r²SCAN + spin-orbit coupling predicts that conduction electrons in clausthalite (PbSe) (remark: The undoped crystal's own electrons and holes change the coefficient by 10 μV/K or more up to 10¹⁸ per cm³ at 300 K, up to 10¹⁹ at 600 K and up to 10¹⁹ at 900 K, and the second set's often at heavier doping and lower temperature too. Those values hang on the gap, and on giving electrons and holes the same relaxation time. r2SCAN usually makes a gap too narrow. HSE06 gives these bands a gap of 0.14 eV) has a maximum power factor per unit relaxation time (PF/τ) at 300 K of 5.9 ×10¹⁰ W/(m K² s), a maximum power factor per unit relaxation time (PF/τ) at 600 K of 23 ×10¹⁰ W/(m K² s) and a maximum power factor per unit relaxation time (PF/τ) at 900 K of 51 ×10¹⁰ W/(m K² s).
r²SCAN+rVV10 gives Ba2Bi2S5 in C2/m an electric field gradient Vzz at Ba of 4.27 ×10²¹ V/m², a Ba quadrupolar asymmetry parameter ηQ of 0.33, an absolute value of the nuclear quadrupole coupling constant of barium of 24.3 MHz, a maximum barium nuclear quadrupole resonance (NQR) frequency of 12.4 MHz, an electric field gradient Vzz at Bi of 17.0 ×10²¹ V/m² and a Bi quadrupolar asymmetry parameter ηQ of 0.40.